Formula, Symmetry, Theory, Result
Sr3In7Ga2, Cmmm, r2SCAN, occupation n_4p per Ga atom 2.4; centroid of the occupied Ga 4p PDOS (EF = 0) -3.05 eV
Y2CuGa3, Fmmm, r2SCAN, occupation n_4d per Y atom 2.1; centroid of the occupied Y 4d PDOS (EF = 0) -2.26 eV; occupation n_3d per Cu atom 9.7; centroid of the occupied Cu 3d PDOS (EF = 0) -3.26 eV; occupation n_4s per Ga atom 1.1; centroid of the occupied Ga 4s PDOS (EF = 0) -6.84 eV
elpasolite Rb2NaFeF6, -, r2SCAN+U, occupation n_4p per Rb atom 6.0; normalized first moment of the occupied Rb 4p projected density of states about the VBM -7.39 eV; occupation n_3d per Fe atom 5.5; normalized first moment of the occupied Fe 3d projected density of states about the VBM -4.92 eV; occupation n_2p per F atom 5.8; normalized first moment of the occupied F 2p projected density of states about the VBM -1.85 eV
Y2ScCu4Ge2Si2, Immm, r2SCAN, occupation n_4s per Ge atom 1.4; centroid of the occupied Ge 4s PDOS (EF = 0) -8.90 eV; occupation n_4p per Ge atom 3.2; centroid of the occupied Ge 4p PDOS (EF = 0) -2.82 eV; occupation n_3p per Si atom 3.4; centroid of the occupied Si 3p PDOS (EF = 0) -3.22 eV
AcOsSi2, P21/m, r2SCAN, occupation n_3p per Si atom 2.7; centroid of the occupied Si 3p PDOS (EF = 0) -3.47 eV
ZrPd7Sn2, I4/mmm, r2SCAN, occupation n_5p per Sn atom 2.6; centroid of the occupied Sn 5p PDOS (EF = 0) -3.47 eV
Li2BeI4, I-42m, r2SCAN+rVV10, occupation n_5p per I atom 5.4; normalized first moment of the occupied I 5p projected density of states about the VBM -1.24 eV
Ti5Ga2Sn, I4/mcm, r2SCAN, occupation n_3d per Ti atom 2.9; centroid of the occupied Ti 3d PDOS (EF = 0) -1.39 eV; occupation n_4s per Ga atom 1.2; centroid of the occupied Ga 4s PDOS (EF = 0) -6.70 eV; occupation n_4p per Ga atom 2.6; centroid of the occupied Ga 4p PDOS (EF = 0) -2.46 eV
LaAgOTe, P4/nmm, r2SCAN, occupation n_2p per O atom 4.7; normalized first moment of the occupied O 2p projected density of states about the VBM -3.63 eV; occupation n_5s per Te atom 1.8; normalized first moment of the occupied Te 5s projected density of states about the VBM -11.10 eV; occupation n_5p per Te atom 4.8; normalized first moment of the occupied Te 5p projected density of states about the VBM -2.45 eV
Ra4LaIr3O12, C2/m, r2SCAN, occupation n_5d per La atom 1.4; normalized first moment of the occupied La 5d projected density of states about the VBM -3.91 eV; occupation n_4f per La atom 0.3; normalized first moment of the occupied La 4f projected density of states about the VBM -2.80 eV; occupation n_5d per Ir atom 6.6; normalized first moment of the occupied Ir 5d projected density of states about the VBM -4.10 eV
CsHf2(AsO4)3, R-3c, r2SCAN, occupation n_5p per Cs atom 6.0; normalized first moment of the occupied Cs 5p projected density of states about the VBM -5.43 eV; occupation n_5d per Hf atom 1.7; normalized first moment of the occupied Hf 5d projected density of states about the VBM -3.18 eV; occupation n_4s per As atom 0.5; normalized first moment of the occupied As 4s projected density of states about the VBM -8.17 eV
Gd3GaN, Pm-3m, r2SCAN, occupation n_5d per Gd atom 1.9; centroid of the occupied Gd 5d PDOS (EF = 0) -2.26 eV; occupation n_4f per Gd atom 7.0; centroid of the occupied Gd 4f PDOS (EF = 0) -5.49 eV; occupation n_4s per Ga atom 1.2; centroid of the occupied Ga 4s PDOS (EF = 0) -6.10 eV